DFT results

CdCu₂SnTe₄ (No. 42)
functional: PET-MAD-S 1.6+D3(BJ) (machine-learned potential)
unit cell volume: 951.5 Å³
number of formula units Z: 4
volume per atom: 29.74 Å³

AsCd₂Ge₂P₃ (No. 5)
functional: r2SCAN+rVV10
unit cell volume: 365.6 Å³
number of formula units Z: 2

Ca5PdAg2 (Pbam)
functional: r2SCAN
unit cell volume: 461.9 Å³
number of formula units Z: 2

Al₃Zr₅ (No. 140)
functional: PET-OMat-S (machine-learned potential)
unit cell volume: 662.2 Å³
number of atoms in the cell: 32

Ca₂GeSe₄ (No. 65)
functional: SevenNet-l3i5 (machine-learned potential)
unit cell volume (Z = 2): 394.4 Å³

Rb2KNaAu4Se2S2 (Imm2)
functional: r2SCAN
unit cell volume: 712.3 Å³
number of atoms in the cell: 24

S₄SnSr₂ (No. 55)
functional: r2SCAN
unit cell volume (14 atoms): 355.0 Å³

Ag₃SSe₃V (No. 160)
functional: r2SCAN
unit cell volume (hexagonal axes): 684.2 Å³
number of atoms in the cell: 24

AsGa₂P (No. 8)
functional: GFN1-xTB (tight binding)
unit cell volume: 556.1 Å³
number of formula units Z: 6

CuO₂Zn (No. 156)
functional: r2SCAN
unit cell volume (4 atoms): 46.41 Å³

CGe₃Si₃Sn (No. 6)
functional: PBEsol
unit cell volume: 321.9 Å³
number of formula units Z: 2
volume per atom: 20.12 Å³

Ba₂CuO₃ (No. 63)
functional: r2SCAN+U
unit cell volume: 407.8 Å³
number of atoms in the cell: 24
volume per atom: 16.99 Å³

C₆NbSi₃Ti₂ (No. 156)
functional: r2SCAN
unit cell volume: 143.2 Å³
number of atoms in the cell: 12

AsS₃Sb₃ (No. 11)
functional: PET-MAD-S 1.6 (machine-learned potential)
unit cell volume: 381.3 Å³
number of atoms in the cell: 14

Nb₂Pd (No. 129)
functional: r2SCAN+D3(BJ)-ATM+SOC
unit cell volume (Z = 2): 101.1 Å³
volume per atom: 16.85 Å³

AsFe₃Pt₃Sb₂ (No. 174)
functional: HSE06
unit cell volume: 158.8 Å³
number of formula units Z: 1

Al₂O₅Si (No. 55)
functional: r2SCAN
unit cell volume (Z = 2): 161.1 Å³
volume per atom: 10.07 Å³

BaMg₄Sb₄Sr (No. 12)
functional: PET-OMAD-S (machine-learned potential)
unit cell volume: 612.0 Å³
number of formula units Z: 2

Be₅Zr (No. 191)
functional: HSE06
unit cell volume: 61.83 Å³
number of formula units Z: 1

rhombohedral Br₃CsGe
functional: r2SCAN
unit cell volume (hexagonal axes): 546.2 Å³
number of atoms in the cell: 15
volume per atom: 36.41 Å³

AgInPt₂ (No. 123)
functional: optB86b-vdW
unit cell volume (Z = 1): 66.99 Å³
volume per atom: 16.75 Å³

Al₄AsSe₃ (No. 139)
functional: r2SCAN
unit cell volume (Z = 2): 311.5 Å³

Ru₅Si₃Zr₂ (No. 36)
functional: r2SCAN
unit cell volume (40 atoms): 592.8 Å³

LiCo3Rh4 (Im-3m)
functional: r2SCAN
unit cell volume: 204.2 Å³
number of atoms in the cell: 16